DFT results

monoclinic TiY2O7 [C2/m, monoclinic] was studied in r²SCAN+rVV10, where its total spin moment per formula unit equals 0.00 μB. cubic Co7Ta4Ge6 [Im-3m, cubic] was studied in DFT-LDA (remark: another spin order may be lower), where its total spin moment per formula unit equals 3.30 μB. Within DFT (r2SCAN), monoclinic IrAg2CaF8 [P2/m, monoclinic] is found to have a total spin moment per formula unit of 1.00 μB. cubic K2Te (potassium telluride) [Fm-3m, cubic] was studied in r²SCAN+rVV10, where its total spin moment per formula unit equals 0.00 μB. Within DFT (r2SCAN), Na2NiH5 [P4/nmm] is found to have a total spin moment per formula unit of 0.00 μB. Within DFT (r2SCAN), rhombohedral Zr2ScSrN4 [R-3m, rhombohedral] is found to have a total spin moment per formula unit of 0.00 μB. Within DFT (PBE), hexagonal Li6SeS2 [P-62m, hexagonal] is found to have a total spin moment per formula unit of 0.00 μB. Within DFT (r2SCAN), triclinic RbAsF7B [P1, triclinic] is found to have a total spin moment per formula unit of 0.00 μB. Within DFT (r2SCAN), triclinic Au2MgF8 [P-1, triclinic] is found to have a total spin moment per formula unit of 0.00 μB. hexagonal Ga3CoEr2 [P6_3/mmc, hexagonal] was studied in DFT (r2SCAN) (remark: 4f moments left out), where its total spin moment per formula unit equals 0.00 μB. rhombohedral AlIrSr2 [R3m, rhombohedral] was studied in DFT (r2SCAN), where its total spin moment per formula unit equals 0.00 μB. Within MS0, trigonal NiAuF6 [P3, trigonal] (remark: another spin order may be lower) is found to have a total spin moment per formula unit of 1.29 μB. orthorhombic CoTi4N2 [Cmcm, orthorhombic] was studied in DFT (r2SCAN), where its total spin moment per formula unit equals 0.00 μB. tetragonal Cu3Rb2O4 [I4/mmm, tetragonal] was studied in r²SCAN+U+rVV10 (remark: the magnetic order is undecided), where its total spin moment per formula unit equals 0.50 μB. Within DFT (r2SCAN), hexagonal PdTiGe [P-62m, hexagonal] is found to have a total spin moment per formula unit of 0.00 μB. orthorhombic IrTeBr [Pmmn, orthorhombic] was studied in r²SCAN+D4, where its total spin moment per formula unit equals 0.00 μB.